First-principles data

| formula | symmetry | theory | bare Drude plasma energy [eV] | minimum principal-axis bare plasma energy ħω_p,min [eV] | lowest plasmon frequency [eV] | plasmonic figure of merit −ε′/ε″ at 633 nm | solar-weighted absorptance of an optically thick sample [%] | luminous transmittance T_lum for a 10 nm thin film [%] |
|---|---|---|---|---|---|---|---|---|
| Ca2ZnIn8 | P4/mmm | r2SCAN meta-GGA | 5.92 | 5.46 | 11.33 | 1.5 | 19 | 21 |